Simulation summary

According to r2SCAN, alpha-zinc borate phosphate (at T = 600 K) has a frequency below which heat is carried (50%) of 55 cm-1 and a frequency below which heat is carried (90%) of 266 cm-1.
At the PBEsol level, SrBi2ZrO6 (R3) (at 4 GPa) shows a lowest optical phonon at the zone centre (negative if imaginary) of 92.33 cm⁻¹, a mean electronic relative permittivity of 5.854, a long-wavelength refractive index (mean over directions) of 2.420 and a birefringence (extraordinary less ordinary index) of -0.102.
At the HISS level, C₆H₈N₈O₈ (C2/m, #12) (pressure: 3 GPa) shows a computed band gap of 1.61 eV.
According to r2SCAN+rVV10, P-4m2 Ga2AsP(100) [zincblende (110)] on I-42d ZnSnP2(110) has a work of separation of 1.96 J/m², a shortest distance across of 2.34 Å and an interface dipole of 0.00 eV.
According to HSE06, Ba2SnS4 (Pna21) has a computed least direct gap of 3.51 eV, a computed band gap with spin-orbit coupling of 3.49 eV and a computed least direct gap with spin-orbit coupling of 3.49 eV.
According to r2SCAN+rVV10, C₃₄H₂₂N₆O₁₄Zn₄ (P-1, #2) has a mean electron mass of 9.40 electron masses.
According to vdW-DF-cx, the neutral Sn_Pb defect (site 1 of 4) in lead cadmium tin selenide Pb₄Cd₃SnSe₈ (Pm, #6) (simulation box of 32 atoms) has a computed gap between filled and empty levels of 0.196 eV.
At the r2SCAN+SOC level, Na₂MoO₃(SeO₃) (P2₁3, #198) shows a valence spin splitting of 15 meV, a valence spin splitting coefficient α of 0.09 eV Å and a conduction spin splitting of 3 meV.
According to HSE06+D3, Se₂S (C2, #5) (-0.5% isotropic strain within the (010) plane) has a computed smallest direct gap of 2.936 eV.
According to HSE06, C₂H₂₀CdN₆O₁₂S₂ (P-1, #2) has a computed least direct gap of 6.30 eV and a computed band gap with spin-orbit coupling of 6.22 eV.
According to r2SCAN, the nickel copper zinc boride Ni₃Cu₃Zn₂B (P-62m, #189) (remark: metallic, and in good metals electrons carry most of the heat) has a bulk over shear modulus of 2.89, a longitudinal sound speed of 5.31 km/s, a transverse sound speed of 2.58 km/s, a mean sound speed of 2.90 km/s, a Debye temperature of 390 K and a minimum lattice thermal conductivity of 1.2 W/(m K).
According to r2SCAN+U, the francium nickel fluoride Fr₃Ni₂F₇ (I4/mmm, #139) has a hole mass (in the ab plane) of 2.6 m_e.
According to r2SCAN, Y₂Pd₂Al intermetallic (Immm, #71) has a nearest neighbours (Pd–Al) of 2.61 Å and a nearest neighbours (Y–Pd) of 2.94 Å.
According to r2SCAN, the (211) surface of ZrGe (Pm-3m) (remark: perhaps lowered by a distortion) has a surface energy of 0.39 J/m².
At the r2SCAN+rVV10 with HSE06 band edges level, a film of CdSe(100) (F-43m) on ZnCr₂O₄(100) (Fd-3m), coincidence cell 2 shows a valence offset (film less substrate) of 1.32 eV and a conduction offset (film less substrate) of -1.54 eV.
According to r2SCAN, SrRuIrGa2 (I-4m2) has a quadrupole coupling size (Ru) of 56.4 MHz, a highest NQR line (Ru) of 16.9 MHz, a field gradient Vzz (Ga) of 3.37 ×10²¹ V/m², a field gradient's asymmetry (Ga) of 0.27, a quadrupole coupling size (Ga) of 13.9 MHz and a highest NQR line (Ga) of 7.05 MHz.
According to optB88-vdW, the silver aluminum titanium selenide AgAlTiSe₄ (I-4, #82) has a volume of 26.6 Å³ per atom.
At the PET-MAD-S 1.6 (machine-learned potential) level, Ge substituting for Al (next to 6 Al and 8 Ni) in PtNi2CuAl4 (P4mm) (1 in 16) shows a substitution energy of 1.38 eV.
According to r2SCAN+U, the iron palladium oxide FePd₃O₆ (Cmmm, #65) has a distance to the next valence band of its spin of 0.00 eV.
At the r2SCAN+U level, the barium strontium iron oxide BaSrFe₄O₈ (P-31m, #162) (at T = 300 K) shows a cubic forces at classical thermal displacements percent of harmonic of 19, a four phonon percent of heat carrying phonons scattering of 28 and a tunnelling percent of conductivity of 28.
At the r2SCAN level, cubic K₂LiAlF₆ (Fm-3m, #225) shows an energy of formation of -3.49 eV per atom.
At the PBEsol level, In₄GaP₄As (I-4m2, #119) shows a computed smallest direct gap of 0.423 eV.
According to r2SCAN, MgTiPd₂Ga₂ intermetallic (P-3m1, #164) has a shear modulus of 39.2 GPa, a Young's modulus of 105 GPa, a Poisson ratio of 0.33, a density of 7.38 g/cm³, a hydrostatic bulk modulus of 95.3 GPa and a universal anisotropy index of 1.3.
At the r2SCAN+rVV10 with HSE06 band edges level, P4/mmm MnIr(110) on P-3m1 La2O3(01-11) (remark: this method failed a lab check: a barrier's change between two metals on one substrate) shows an electron barrier of 2.45 eV and a hole barrier of 2.83 eV.